crystal	space group	functional	result
HgSO4	Pmn21	r²SCAN+D4	unit cell volume 152.2 Å³; number of atoms in the cell 12
imiterite Ag2HgS2	-	SOGGA	unit cell volume (10 atoms) 192.6 Å³